Computed values

## orthorhombic gallium orthotantalate (space group No. 65)
DFT (r2SCAN) results
linear strain along a (%) per 1% increase in volume: 0.28
percent change in lattice parameter b per 1% change in volume: 0.59
percent change in lattice parameter c per 1% change in volume: 0.13

## KIn3Br4 (space group P2/c)
r2SCAN+rVV10 results
In–Br nearest-neighbor distance: 2.93 Å
K–Br nearest-neighbor distance: 3.22 Å